r2SCAN run on rubidium osmium fluoride Rb₂OsF₆ (Fm3̄m), (1 1 0) slab, 12.2 Å thick finished: surface electron affinity = 4.26 eV
HSE06 run on Ag2NiGeS4 (P1) finished: calculated band gap = 1.68 eV
HSE06 with spin-orbit coupling run on YBiZrO5 (R3m) finished: spin splitting at the conduction edge in HSE06 = 798 meV, band gap with spin-orbit coupling in HSE06 = 3.87 eV, spin splitting at the valence edge in HSE06 = 7 meV, excess of the least direct gap over the band gap with spin-orbit coupling in HSE06 = 0.06 eV, valley splitting of the valence edge in HSE06 = 7 meV
r2SCAN run on Ca₄MgSi₂N₆ (Fddd), at T = 300 K finished: lattice thermal conductivity (a) = 5.0 W/(m K), lattice thermal conductivity (b) = 2.9 W/(m K), lattice thermal conductivity (c) = 3.0 W/(m K)